Q: What does r2SCAN+rVV10 give for the cesium thorium plutonium selenide Cs3Th2PuSe6 [No. 12]?
A: The volume of the unit cell is 809.3 Å³ and the number of atoms in the cell is 24.